Formula; Symmetry; Method; Result
Ba5Ag2N2; C2/m; r2SCAN+rVV10; "Bader volume averaged over Ba sites 36.9 Å³; Bader volume averaged over Ag sites 40.6 Å³; Bader volume averaged over N sites 23.7 Å³"
Sr5Pd2In; I4/mcm; r2SCAN meta-GGA; "Bader volume averaged over Sr sites 24.4 Å³; Bader volume averaged over Pd sites 39.7 Å³; Bader volume averaged over In sites 68.8 Å³"
La3Pd8Cu; R3m; r2SCAN meta-GGA; "Bader volume averaged over La sites 20.6 Å³; Bader volume averaged over Pd sites 18.9 Å³; Bader volume averaged over Cu sites 17.3 Å³"
Cs4AuHCl2; P2/m; r2SCAN+rVV10; "Bader volume averaged over Cs sites 41.2 Å³; Bader volume averaged over Au sites 47.6 Å³; Bader volume averaged over H sites 25.9 Å³; Bader volume averaged over Cl sites 39.6 Å³"